{"formula": "orthorhombic ordered Hg0.5Zn0.5Te", "sg": "Pmn21, #31", "xc": "r²SCAN+rVV10", "vibrational entropy (50 K) [J/(mol K)]": 22.6, "vibrational entropy (100 K) [J/(mol K)]": 45.8, "vibrational entropy (200 K) [J/(mol K)]": 76.4, "vibrational entropy (298 K) [J/(mol K)]": 95.6, "vibrational entropy (600 K) [J/(mol K)]": 130.0, "vibrational entropy (1000 K) [J/(mol K)]": 155.4}
{"formula": "tetragonal CoZnON", "sg": "P4/nmm, #129", "xc": "DFT (r2SCAN)", "isochoric heat capacity (50 K) [J/(mol K)]": 12.8, "isochoric heat capacity (100 K) [J/(mol K)]": 33.2, "isochoric heat capacity (200 K) [J/(mol K)]": 63.6, "isochoric heat capacity (298 K) [J/(mol K)]": 78.8, "isochoric heat capacity (600 K) [J/(mol K)]": 93.6, "isochoric heat capacity (1000 K) [J/(mol K)]": 97.6}
{"formula": "NiPd3Zn4", "sg": "I4/mmm", "xc": "DFT (r2SCAN)", "energy above hull [meV/atom]": 32, "cohesive energy [eV/atom]": 3.33, "states at Fermi level [per eV per atom]": 0.33, "unenhanced Sommerfeld coefficient [mJ/(mol K²)]": 6.24, "density [g/cm³]": 9.92}
{"formula": "orthorhombic NaH2PO4·2H2O", "sg": "P212121, #19", "xc": "DFT (r2SCAN)", "isochoric heat capacity (50 K) [J/(mol K)]": 35, "isochoric heat capacity (100 K) [J/(mol K)]": 83, "isochoric heat capacity (200 K) [J/(mol K)]": 140, "isochoric heat capacity (298 K) [J/(mol K)]": 179, "isochoric heat capacity (600 K) [J/(mol K)]": 246, "isochoric heat capacity (1000 K) [J/(mol K)]": 286}
{"formula": "monoclinic Ir2Ni2Ti3", "sg": "C2/m, #12", "xc": "DFT (r2SCAN)", "energy above hull [meV/atom]": 106, "cohesive energy [eV/atom]": 6.02, "states at Fermi level [per eV per atom]": 0.68, "unenhanced Sommerfeld coefficient [mJ/(mol K²)]": 11.20, "density [g/cm³]": 11.13, "formation energy with spin-orbit coupling [eV/atom]": -0.641}
{"formula": "orthorhombic AlAg3Ba", "sg": "Cmcm, #63", "xc": "DFT (r2SCAN)", "energy above hull [meV/atom]": 78, "cohesive energy [eV/atom]": 3.04, "states at Fermi level [per eV per atom]": 0.39, "unenhanced Sommerfeld coefficient [mJ/(mol K²)]": 4.60, "density [g/cm³]": 7.03}
{"formula": "orthorhombic ordered Sr0.5Ca1.5Pt", "sg": "Pmc21, #26", "xc": "DFT (r2SCAN)", "energy above hull [meV/atom]": 11, "cohesive energy [eV/atom]": 4.02, "states at Fermi level [per eV per atom]": 0.32, "unenhanced Sommerfeld coefficient [mJ/(mol K²)]": 2.28, "density [g/cm³]": 6.10, "formation energy with spin-orbit coupling [eV/atom]": -0.752}
{"formula": "orthorhombic Ga4Pt2ScSr", "sg": "Amm2, #38", "xc": "DFT (r2SCAN)", "energy above hull [meV/atom]": 108, "cohesive energy [eV/atom]": 4.37, "states at Fermi level [per eV per atom]": 0.49, "unenhanced Sommerfeld coefficient [mJ/(mol K²)]": 9.28, "density [g/cm³]": 8.93, "formation energy with spin-orbit coupling [eV/atom]": -0.790}